Simulation summary

monoclinic KNbO2(SeO4)·H2O (space group #14), temperature: 300 / hybrid DFT (HSE06) / maximum directional lattice thermal conductivity κ_lat at room temperature (BTE with HSE06 force constants): 1.22 W/mK / direction-averaged LTC in the isotopically pure limit at room temperature (phonon BTE at the HSE06 level): 1.12 W/mK / HSE06-BTE ratio of four-phonon to total scattering for heat-conducting modes at room temperature: 24.0 % / phonon mean-free-path at a normalised accumulated thermal conductivity of 0.5 at room temperature (Peierls–Boltzmann equation, HSE06): 11.7 nm / lattice thermal conductivity κ_a at room temperature (Boltzmann transport, HSE06 hybrid functional): 1.14 W/mK / lattice thermal conductivity along the b axis at room temperature from the Boltzmann transport equation with HSE06: 1.21 W/mK
trigonal Pt2ZnGa2 intermetallic (space group #164) / DFT (r2SCAN) (remark: without LO-TO splitting) / top zone-centre optical mode: 221 cm⁻¹
monoclinic YRuGa2 intermetallic (space group #11) / DFT (r2SCAN) / imaginary part of the interband dielectric function at 0.5 eV: 43 / imaginary part of the interband dielectric function at 0.75 eV: 37 / imaginary part of the interband dielectric function at 1 eV: 35 / imaginary part of the interband dielectric function at 1.25 eV: 26 / imaginary part of the interband dielectric function at 1.5 eV: 26 / imaginary part of the interband dielectric function at 2 eV: 18
cubic tantalum manganese iron germanide (TaMnFeGe) (space group #216), temp. 300 K / DFT (r2SCAN) / κ_L: 21 W/mK / isotopically pure lattice thermal conductivity: 23 W/mK / κ_lat (grain size 100 nm): 13 W/mK / lattice thermal diffusivity: 7.0 mm²/s / isochoric volumetric heat capacity: 2.97 MJ/(m³ K) / heat-capacity-weighted phonon–phonon linewidth in per cent of frequency: 0.36